SbP4O12 (C2/c, No. 15); r²SCAN; avg. Bader charge (Sb): 2.67 e; avg. Bader charge (P): 3.85 e; avg. Bader charge (O): -1.51 e
MnZrTiSe4 (Cm); r²SCAN; avg. Bader charge (Mn): 1.13 e; avg. Bader charge (Zr): 1.89 e; avg. Bader charge (Ti): 1.52 e; avg. Bader charge (Se): -1.13 e
CoInTaSe3 (P21/m); r²SCAN; avg. Bader charge (Co): 0.30 e; avg. Bader charge (In): 0.64 e; avg. Bader charge (Ta): 1.68 e; avg. Bader charge (Se): -0.88 e
Ba3Pd4Al2 (C2/m, No. 12); r²SCAN; avg. Bader charge (Ba): 1.17 e; avg. Bader charge (Pd): -1.44 e; avg. Bader charge (Al): 1.12 e
VPd4Cu (Pmmm); r²SCAN; avg. Bader charge (V): 1.17 e; avg. Bader charge (Pd): -0.36 e; avg. Bader charge (Cu): 0.26 e
Li9Al4Sn5 (P-3m1); r²SCAN; avg. Bader charge (Li): 0.86 e; avg. Bader charge (Al): 0.44 e; avg. Bader charge (Sn): -1.91 e
Hf6AuGa (Pm-3, No. 200); r²SCAN; avg. Bader charge (Hf): 0.65 e; avg. Bader charge (Au): -2.35 e; avg. Bader charge (Ga): -1.52 e
Sr2CuAl7 (P-4m2, No. 115); r²SCAN; avg. Bader charge (Sr): 1.32 e; avg. Bader charge (Cu): -0.99 e; avg. Bader charge (Al): -0.24 e